Calculated properties

| crystal | space group | case | method | distance from arsenic to the furthest atom in its first coordination sphere [angstrom] | dilatation ΔV/V [%] |
|---|---|---|---|---|---|
| BaSbAs₂ | C2/m | at 4 GPa | r2SCAN | 2.629 | -8.733 |
| Al₆As₅Sb | C222 | at 2 GPa | r2SCAN | 2.459 | -2.590 |